- Ba3Zn3Bi4 (P63mc, no. 186): r2SCAN meta-GGA unit cell volume (20 atoms) 703.2 Å³, volume per atom 35.16 Å³
- NaLiGeO3 (Cc, no. 9): r2SCAN meta-GGA unit cell volume (24 atoms) 289.4 Å³, volume per atom 12.06 Å³